Y6PN2S3 (C2/m) by r²SCAN → E_hull 65 meV atom⁻¹, E_coh 5.94 eV atom⁻¹, electronic DOS g(EF) 0.28 per eV per atom, band value of the electronic specific heat coefficient 7.9 mJ/(mol K²), density ρ 4.95 g/cc
La2SbTe (R-3m) by PBEsol, harmonic → ω_upper/ω_lower for the first phonon band gap (PBEsol, 1 if none) 1, zero-point vibrational energy calculated with PBEsol 19.5 meV atom⁻¹, vibrational contribution to the entropy at T = 298 K from DFT-PBEsol 174.8 J/(mol K)